## BiAu7Sr2 (space group P-4m2)
r2SCAN meta-GGA results
N(E_F) including spin-orbit coupling: 0.32 per eV per atom

## LaFeSn2 (space group P-1)
r2SCAN meta-GGA results
N(E_F) including spin-orbit coupling: 0.38 per eV per atom

## AuPd5As2 (space group Immm)
r2SCAN meta-GGA results
N(E_F) including spin-orbit coupling: 0.42 per eV per atom

## ThLa3N4 (space group Cmmm)
r2SCAN meta-GGA results
N(E_F) including spin-orbit coupling: 0.20 per eV per atom

## BiLa4SbAs2 (space group P2/m)
r2SCAN+rVV10 results
N(E_F) including spin-orbit coupling: 0.09 per eV per atom

## Y5SiTe5 (space group C2/m)
r2SCAN+rVV10 results
N(E_F) including spin-orbit coupling: 0.22 per eV per atom

## Sr2CeBiO6 (space group P21/c)
r2SCAN meta-GGA results
N(E_F) including spin-orbit coupling: 0.42 per eV per atom

## ZrMnPt2 (space group I4/mmm)
r2SCAN meta-GGA results
N(E_F) including spin-orbit coupling: 0.29 per eV per atom
binding energy per atom relative to free atoms (SOC included): 5.67 eV/atom

## Pt5B2 (space group C2/c)
r2SCAN meta-GGA results
N(E_F) including spin-orbit coupling: 0.39 per eV per atom
binding energy per atom relative to free atoms (SOC included): 5.63 eV/atom

## SnNb6Te (space group Pm-3)
r2SCAN meta-GGA results
N(E_F) including spin-orbit coupling: 0.32 per eV per atom

## Ba3AuN (space group P21/m)
r2SCAN+rVV10 results
N(E_F) including spin-orbit coupling: 0.52 per eV per atom

## PdPtAu2Sn6 (space group P21/c)
r2SCAN meta-GGA results
N(E_F) including spin-orbit coupling: 0.33 per eV per atom

## CrMn4Te8 (space group C2/m)
r2SCAN+rVV10 results
N(E_F) including spin-orbit coupling: 0.34 per eV per atom

## Au5Ag2Sr4 (space group P2/m)
r2SCAN meta-GGA results
N(E_F) including spin-orbit coupling: 0.33 per eV per atom

## Y3Te2Se (space group I4/mmm)
r2SCAN+rVV10 results
N(E_F) including spin-orbit coupling: 0.51 per eV per atom

## SrCoIrSi2 (space group I-4m2)
r2SCAN meta-GGA results
N(E_F) including spin-orbit coupling: 0.27 per eV per atom

## InAu3Ag4Ba2 (space group P-4m2)
r2SCAN meta-GGA results
N(E_F) including spin-orbit coupling: 0.38 per eV per atom

## PtRu2La5 (space group I4/mcm)
r2SCAN meta-GGA results
N(E_F) including spin-orbit coupling: 0.67 per eV per atom
binding energy per atom relative to free atoms (SOC included): 5.08 eV/atom

## Ag3BiF8 (space group P2)
r2SCAN meta-GGA results
N(E_F) including spin-orbit coupling: 0.06 per eV per atom

## ZnTiHf2N (space group P4/mmm)
r2SCAN meta-GGA results
N(E_F) including spin-orbit coupling: 0.48 per eV per atom
binding energy per atom relative to free atoms (SOC included): 5.48 eV/atom

## Sn5Te7 (space group P-3m1)
r2SCAN+rVV10 results
N(E_F) including spin-orbit coupling: 0.46 per eV per atom

## Ga2FeZr3Hf3 (space group P-62m)
r2SCAN meta-GGA results
N(E_F) including spin-orbit coupling: 0.94 per eV per atom

## Ba2Au5In3 (space group Ibam)
r2SCAN meta-GGA results
N(E_F) including spin-orbit coupling: 0.41 per eV per atom

## PaTl2Rb3S6 (space group C2/m)
r2SCAN+rVV10 results
N(E_F) including spin-orbit coupling: 0.22 per eV per atom